orthorhombic MgMn$_3$SeTe$_3$ (Amm2) / DFT-r2SCAN (remark: not the ground state) / volume: 31 Å³ per atom
orthorhombic Ag$_2$ScAsSe$_4$ (Imma) / DFT-PBEsol / formation energy: -0.6 eV per atom
tetragonal MgCuGe (P4/nmm) / DFT-r2SCAN / wavelength (dip in reflectance): 530 nm / reflectance (dip in reflectance): 21 %
cubic Li$_2$AgSb (100)/tetragonal SnO$_2$ (110) interface, coincidence cell 2 / r2SCAN+rVV10 with HSE06 band edges / valence offset (film less substrate): 3.94 eV / conduction offset (film less substrate): 1.76 eV
orthorhombic Ga$_5$P$_4$Sb (Imm2) / DFT-r2SCAN (remark: without LO-TO splitting) / highest zone-center phonon frequency: 381 cm⁻¹
monoclinic Sc$_2$Pd$_2$Al$_3$ (C2/m) / DFT-r2SCAN / elastic constant (C46): -4.0 GPa
TiSn2PtS8 (Cm) / r2SCAN+rVV10 (remark: doubtful: the gap is so narrow that the bands may be crossed or inverted) / calculated smallest direct gap: 0.560 eV
trigonal Mg$_2$Ti$_4$CN (P$\bar{3}$m1), -3% uniaxial strain along [0001] / DFT-PBEsol / density of states within about 0.2 eV of the Fermi level: 0.701 states/eV per atom / energy relative to the unstrained cell: 8.494 meV/atom / uniaxial stress, positive in tension: -6.205 GPa